Calculated properties

CdGe2O6Sn in R3, #146; LDA; hole mass (harmonic mean over directions): 1.113 m_e
InLa3Pt in P2_1/m, #11; r²SCAN; plasma frequency: 2.19 eV; rms Fermi velocity: 2.37 ×10⁵ m/s; resistivity times mean free path: 26.8 ×10⁻¹⁶ Ω m²; lowest plasma frequency: 2.01 eV; highest plasma frequency: 2.40 eV; resistivity times mean free path along best axis: 23.7 ×10⁻¹⁶ Ω m²
FH2Tl3 in I4/mmm, #139; TPSS (remark: doubtful: it includes the strain energy of another functional's geometry); energy of formation: -0.23 eV per atom
columbite-type tin dioxide; Boltzmann equation in r²SCAN; share of the lattice thermal conductivity that is tunnelling between modes at 300 K by the Boltzmann equation in r2SCAN: 0.95 %; ratio of the best direction's lattice thermal conductivity to the worst's at 300 K by the Boltzmann equation in r2SCAN: 1.26; lattice thermal conductivity in its worst direction at 300 K by the Boltzmann equation in r2SCAN: 24.56 W/(m K); mean width of the phonons, as a share of their frequency, at 300 K by the Boltzmann equation in r2SCAN: 0.70 %; mean lattice thermal conductivity in r2SCAN at 300 K: 27.5 W/(m K) [measured: SnO2 (P42/mnm): thermal conductivity 30.4 W/(m K) (328 K)]
Cs2Sb2Si in Pccn, #56; r²SCAN+rVV10; volume: 41.2 Å³ per atom
K2NaAlH6 in Fm-3m; r²SCAN; distance to the next valence band: 1.28 eV
Nb5PdRu6 in Immm, #71; r²SCAN; unscreened plasma energy of free electrons: 2.55 eV; least unscreened plasma energy over polarisations: 2.35 eV; lowest plasmon: 10.77 eV; sunlight absorbed by an opaque piece: 39 %; daylight through a 10 nm film: 10 %; width of hyperbolic range: 0.00 eV
Cl10NRb3Ta2 in I4/mmm, #139; r²SCAN + spin-orbit coupling; valence spin splitting: 0.00 meV; valence spin splitting coefficient α: 0.00 eV Å; conduction spin splitting: 0.00 meV; conduction spin splitting coefficient α: 0.00 eV Å
Sr3IrO6 in R-3; r²SCAN; rms displacement along one axis at 0 K (Sr): 0.040 Å; rms displacement along one axis at 0 K (Ir): 0.027 Å; rms displacement along one axis at 0 K (O): 0.058 Å
lead zirconate in P2_1/m, #11, 16 GPa; GGA-PBEsol (remark: without LO-TO splitting); top optical phonon: 692 cm⁻¹
Cu2SbSc2 in P4/mbm, #127; r²SCAN; energy of formation: -0.52 eV per atom
InPd3Sc4 in R-3m, #166; r²SCAN; nearest neighbours (Sc–Pd): 2.74 Å; nearest neighbours (Sc–In): 2.97 Å
Mg2NiZn in P4/mmm, #123; WC; density of states within about 0.2 eV of the Fermi level: 0.395 states/eV per atom
CuIn5Y in P4/mmm, #123; GGA-PBEsol (remark: without LO-TO splitting); top optical phonon: 174 cm⁻¹
CuIn4IrSc2 in Amm2, #38; r²SCAN; states at Fermi level with spin-orbit coupling: 0.39 per eV per atom
CsMgScSe3 in P2_1/m, #11; HSE; calculated band gap: 2.76 eV